First-principles data

Compound & Space group & Theory & Result \\
\hline
ZnAl2Se4 & Fd-3m & r2SCAN, harmonic, at constant volume & harmonic heat capacity at 298 K by r2SCAN 161.7 J/(mol K) \\
terbium nitride (TbN) & Fm3̄m, cubic & r²SCAN & heat capacity at 50 K and constant volume 9.2 J/(mol K); heat capacity at 100 K and constant volume 21.8 J/(mol K); heat capacity at 200 K and constant volume 36.2 J/(mol K); heat capacity at 298 K and constant volume 42.4 J/(mol K); heat capacity at 600 K and constant volume 47.8 J/(mol K); heat capacity at 1000 K and constant volume 49.0 J/(mol K) \\
MoWLu₂ & P4mm, tetragonal & PBEsol+DMFT & electronic specific-heat coefficient γ 7.816 mJ/(mol K²) \\
Fe₂NbB & Cmcm, orthorhombic & r²SCAN & ΔE_hull 111 meV atom⁻¹; cohesive energy 5.80 eV per atom; D(EF) 0.62 per eV per atom; bare electronic specific heat coefficient γ 5.84 mJ/(mol K²); density 7.98 g cm⁻³ \\